Hf<sub>5</sub>Ga<sub>3</sub> in No. 193; DFT (PBEsol); volume of the unit cell: 303.8 Å³; number of atoms in the cell: 16; volume per atom: 18.99 Å³
Ca<sub>2</sub>MgN<sub>2</sub> in No. 139; DFT (PBE); unit cell volume (Z = 2): 171.9 Å³; volume per atom: 17.19 Å³
AgNi<sub>2</sub>Cu<sub>3</sub> in No. 191; HSE12s; unit cell volume: 80.04 Å³; number of formula units Z: 1
In<sub>2</sub>GaSb<sub>3</sub> in No. 156; PET-MAD-S 1.6 (machine-learned potential); volume of the conventional unit cell (6 atoms): 198.1 Å³; volume per atom: 33.02 Å³